| Formula | Space group | Functional | Remark | Result |
|---|---|---|---|---|
| Na2W2O7 | Cmce | revPBE+D3 | D3 may have made this false | conventional cell volume 1294 Å³; number of formula units Z 8 |
| HgZnSe2 | P6_3mc | PBEsol | - | conventional cell volume 204.7 Å³; number of formula units Z 2 |
| Sr3Bi2 | R-3 | r²SCAN+rVV10 | - | conventional cell volume (hexagonal axes, Z = 9) 1787 Å³; volume per atom 39.72 Å³ |
| Cs2CaBrClI2 | Immm | PBEsol | - | conventional cell volume (Z = 2) 576.1 Å³ |
| BiTh2N2 | I4/mmm | r²SCAN | - | conventional cell volume 234.2 Å³; number of atoms in the cell 10; volume per atom 23.42 Å³ |
| Ba2SrH3O3Br3 | R3 | PBEsol | - | conventional cell volume (hexagonal axes) 735.4 Å³; number of formula units Z 3; volume per atom 20.43 Å³ |
| rutile VO2 | P4_2/mnm | MACE-MPA-0 (machine-learned potential) | - | conventional cell volume 62.04 Å³; number of formula units Z 2; volume per atom 10.34 Å³ |
| Ba2SrIrO6 | Fm-3m | PBEsol | not the ground state | conventional cell volume (40 atoms) 618.0 Å³; volume per atom 15.45 Å³ |
| AlB7As8 | Pmm2 | GFN1-xTB (tight binding) | doubtful: it relaxed to a cell whose proportions differ from the given one's by over 8% | conventional cell volume 277.2 Å³; number of atoms in the cell 16 |
| InGa4AlN6 | P3m1 | PBE | - | conventional cell volume (Z = 1) 147.0 Å³ |
| Ag2NiSn | P4/nmm | PET-OMat-S (machine-learned potential) | - | conventional cell volume 136.9 Å³; number of atoms in the cell 8; volume per atom 17.11 Å³ |
| Ti2Mo2GeSi | P4mm | PBEsol | - | conventional cell volume (6 atoms) 88.69 Å³ |